Calculated properties

| crystal | symmetry | system | method | result |
|---|---|---|---|---|
| columbite magnesium metaniobate | - | interstitial Mg (Mg<sub>i</sub>) | r2SCAN with HSE06 band edges | unpaired electrons (charge +2) 0.00; unpaired electrons (charge +1) 1; unpaired electrons (charge 0) 0.00 |
| Cu<sub>4</sub>Si(110) | P2<sub>1</sub>3, No. 198 | slab: large | the study of adsorption in BEEF-vdW (on RPBE's structures) | spread of the adsorption energy of Cl over BEEF-vdW's ensemble 0.12 eV; spread of the adsorption energy of OH over BEEF-vdW's ensemble 0.17 eV; spread of the adsorption energy of Cl less that of OH over BEEF-vdW's ensemble 0.13 eV |